Simulation summary

- Ti2ZnN (space group R-3m): r²SCAN unscreened free-electron (Drude) plasma energy 3.83 eV, lowest principal unscreened plasma frequency 3.55 eV, lowest plasmon energy 14.33 eV, localized surface plasmon resonance quality factor −ε_1/ε_2 at 633 nm 0.04, α_s (opaque sample) 45 %, luminous transmittance of a 10 nm thick film 25 %
- Ca2BN2Cl (space group Pnma): r²SCAN b-axis electron effective mass 0.40 m_0, m_e*[100] 0.47 m_0, electron m* (∥ c) 0.56 m_0
- BiGa2OF7 (space group Imm2): r²SCAN theoretical bandgap energy 5.09 eV
- ErFe2Al (space group Pmma): r²SCAN B_0 95 GPa
- Cu4TiS4 (space group I-42m), negative charge carriers (e⁻): HSE06+SOC S at carrier concentration 1e+18 cm⁻³ and T = 300 K -607 μV/K, S at carrier concentration 1e+19 cm⁻³ and T = 300 K -409 μV/K, S at carrier concentration 1e+20 cm⁻³ and T = 300 K -219 μV/K, S at carrier concentration 1e+21 cm⁻³ and T = 300 K -64 μV/K
- YScCu2As4 (space group P4mm), (100) surface, ending in ScCuAs2 over YCuAs2 and, on the other side, ending in YCuAs2 over ScCuAs2: r²SCAN mean specific surface energy 1.22 J m⁻², mean tensile surface stress averaged over in-plane directions 0.8 N/m
- V6NiPd (space group Pm-3): r²SCAN average QTAIM atomic volume of V 11.5 Å3, average QTAIM atomic volume of Ni 16.3 Å3, average QTAIM atomic volume of Pd 19.8 Å3
- Be2Si2AsP3 (space group C2): r2SCANh net magnetization 0.00 μB/atom
- LuVF6 (space group C2/m): r2SCAN+U EFG V_zz (Lu) 0.69 ×10²¹ V/m², EFG asymmetry parameter η at the Lu site 0.09, absolute value of eQV_zz/h at the lutetium nucleus 58.1 MHz, frequency of the uppermost Lu NQR line 12.4 MHz, EFG V_zz (V) 8.49 ×10²¹ V/m², EFG asymmetry parameter η at the V site 0.06
- TlZnInBr4 (space group P2_1/m): r2SCAN+rVV10 shifted to the HSE06 gap photon energy hν at the 1 per micron onset of direct absorption 3.82 eV, theoretical onset energy in excess of the band gap E_g 0.17 eV, photon energy hν at the 10 per micron onset of direct absorption 4.13 eV, coefficient of direct absorption for 589 nm light 0.00 per μm, ideal solar cell efficiency for a 0.5 μm thick absorber with direct absorption only 0.3 %
- In2O, 2D sheet, bilayer, 180° twist, In above subsurface In: r2SCAN+D3(BJ) (remark: doubtful) bilayer binding energy 0.368 J m⁻²
- KFeAuI5 (space group C2/c): r2SCAN+U+rVV10 Fe-site μ_spin magnitude (incl. SOC) 3.77 Bohr magnetons